Ag₂Ni₃Mn₃FePd(PO₄)₆ (space group C2, no. 5) by r2SCAN+U → decomposition energy (negative if stable) 23 meV atom⁻¹
FeNi2Ge3 (space group Pnma) by r²SCAN → decomposition energy (negative if stable) 51 meV atom⁻¹
ZnSc₄Hf(AsO₄)₆ (space group Imm2, no. 44) by r²SCAN → decomposition energy (negative if stable) 14 meV atom⁻¹, atomisation energy per atom 5.35 eV per atom
Pb15MgZr16O48 (space group Imm2) by HSE (remark: with spin-orbit coupling) → decomposition energy (negative if stable) 74 meV atom⁻¹
HfZr₃O₆ (space group Cmm2, no. 35) by r²SCAN → decomposition energy (negative if stable) 57 meV atom⁻¹, electronic DOS g(EF) 0.13 per eV per atom
In₂SnO₅ (space group P1, no. 1) by r2SCAN+rVV10 → decomposition energy (negative if stable) 37 meV atom⁻¹, atomisation energy per atom 4.76 eV per atom
CaAu₆Bi₂ (space group P3m1, no. 156) by r2SCAN+rVV10 (remark: with spin-orbit coupling) → decomposition energy (negative if stable) 31 meV atom⁻¹
ZnAu2SiTe4 (space group P-4) by HSE (remark: with spin-orbit coupling) → decomposition energy (negative if stable) 48 meV atom⁻¹